DFT results

Ho2O2S in P-3m1 | PET-OMat-S (machine-learned potential) | unit-cell volume 81.65 Å³ | number of atoms in the cell 5
CuHgPS4 in Pna2_1 | r²SCAN | unit-cell volume (28 atoms) 581.0 Å³
Sn2Si3C4Ge in P3m1 | rev-vdW-DF2 | unit-cell volume 146.0 Å³ | number of formula units Z 1
Zr2Co3Al in P6_3/mmc | PBEsol | unit-cell volume (12 atoms) 166.8 Å³
Ba2LaNbO6 in R-3 | r²SCAN | unit-cell volume (hexagonal axes) 486.0 Å³ | number of atoms in the cell 30 | volume per atom 16.20 Å³
Co3NiAg2Sb8 in Cm | MACE-MPA-0 (machine-learned potential) | unit-cell volume (28 atoms) 584.2 Å³ | volume per atom 20.86 Å³
BeWN2 in P6_3mc | r²SCAN | unit-cell volume 70.88 Å³ | number of formula units Z 2
Cs4TaNb3N8 in P-4 | r²SCAN | unit-cell volume 340.6 Å³ | number of formula units Z 1
NaSr2Ni4Al2Si2 in P4/mmm | r²SCAN | unit-cell volume (11 atoms) 221.9 Å³
4Hc-TaSe2 in P6_3mc | PBE+D3(BJ) | unit-cell volume (12 atoms) 252.6 Å³
BiSbOS2 in Cmc2_1 | r²SCAN | unit-cell volume (Z = 4) 446.4 Å³
Ag2AcLaSe4 in P2/m | r²SCAN+SOC | unit-cell volume (8 atoms) 215.5 Å³
La12Cu5Si3BSe12S16 in P1 | rev-vdW-DF2 | unit-cell volume 1129 Å³ | number of atoms in the cell 49 | volume per atom 23.05 Å³
La2RhSi3 in P6/mmm | r²SCAN | unit-cell volume (12 atoms) 260.3 Å³
PON3F2 in P-1 | r²SCAN+rVV10 | unit-cell volume 372.1 Å³ | number of formula units Z 4
AsHBr2 in P2_1/c | r²SCAN+D4 | unit-cell volume (Z = 4) 392.6 Å³ | volume per atom 24.54 Å³
MgZn2Se3 in P3m1 | LDA | unit-cell volume (Z = 1) 136.3 Å³ | volume per atom 22.72 Å³
TaTiC2 in Pmmn | PBEsol | unit-cell volume (Z = 2) 83.60 Å³
Ti2TaMo3 in P3m1 | r²SCAN | unit-cell volume (6 atoms) 96.86 Å³
Cd6S2SeTe3 in P3m1 | Stillinger-Weber (force field) | unit-cell volume 356.0 Å³ | number of atoms in the cell 12 | volume per atom 29.66 Å³
CsLu7Se11 in Cmce | r²SCAN | unit-cell volume 4334 Å³ | number of formula units Z 8
ordered Ge0.5Sn0.25Si0.25O2 in P1 | r²SCAN | unit-cell volume 371.9 Å³ | number of atoms in the cell 24
ErAu2 in I4/mmm | r²SCAN+D3 | unit-cell volume 119.2 Å³ | number of atoms in the cell 6
B2 RuZr | r²SCAN+SOC | unit-cell volume (Z = 1) 34.64 Å³
IrRhZnGa in F-43m | r²SCAN | unit-cell volume (Z = 4) 215.7 Å³
Sc2C3N6 in C2/m | PET-OMAD-S (machine-learned potential) | unit-cell volume 236.6 Å³ | number of atoms in the cell 22
PdAsN in P2_13 | PBEsol | unit-cell volume (12 atoms) 157.9 Å³
NiPdAu2Bi6 in P2_1/c | r²SCAN+rVV10 | unit-cell volume (20 atoms) 491.6 Å³
Ta3NiSi4 in Pm | PBEsol | unit-cell volume 115.0 Å³ | number of formula units Z 1
TeSe2 in R-3m | r²SCAN+rVV10 | unit-cell volume (hexagonal axes) 252.8 Å³ | number of formula units Z 3 | volume per atom 28.09 Å³
CuAlP4 in P41 | r²SCAN+rVV10 | unit-cell volume 450.7 Å³ | number of formula units Z 4
LaNiO6Br in P312 | r²SCAN+rVV10 (remark: not the ground state) | unit-cell volume (Z = 1) 112.8 Å³ | volume per atom 12.54 Å³